GeO8Pb3 (R-3) was studied in r2SCAN meta-GGA, where its volume of the unit cell (hexagonal axes, 36 atoms) equals 421.3 Å³.
ZrVN (Pmn21) was studied in GGA-PBE, where its unit cell volume (6 atoms) equals 79.28 Å³ and its volume per atom equals 13.21 Å³.
ScInSe2 (R-3m) was studied in GGA-PBEsol, where its unit cell volume (hexagonal axes) equals 289.9 Å³ and its number of formula units Z equals 3.
Within PET-OMat-S+D3(BJ) (machine-learned potential), SrPtO3 (Cmcm) is found to have a volume of the unit cell (Z = 4) of 251.5 Å³.
Within GGA-PBEsol, GaYZr (I4/mmm) is found to have a cell volume V (12 atoms) of 275.0 Å³.
Within r2SCAN meta-GGA, PtRh4Y5 (P4/mmm) is found to have a volume of the conventional unit cell of 201.7 Å³ and a number of atoms in the cell of 10.
As3In5P2 (Imm2) was studied in WC, where its volume of the conventional unit cell equals 551.2 Å³ and its number of atoms in the cell equals 20.
Y2IrPd3In2 (P3m1) was studied in r2SCAN meta-GGA, where its unit-cell volume equals 160.3 Å³ and its number of atoms in the cell equals 8.
Within PBE+U, Sr2Co2Zn5F18 (P-1) is found to have a cell volume of 352.4 Å³ and a number of atoms in the cell of 27.
Au16WY15 (Fm-3m) was studied in r2SCAN meta-GGA, where its cell volume V (Z = 4) equals 2899 Å³ and its volume per atom equals 22.65 Å³.
Within PET-OMat-S (machine-learned potential), As2In3Sb (P3m1) is found to have a unit cell volume of 191.7 Å³ and a number of atoms in the cell of 6.
sylvite (potassium chloride) was studied in GGA-PBE, where its volume of the conventional unit cell equals 259.4 Å³ and its number of formula units Z equals 4.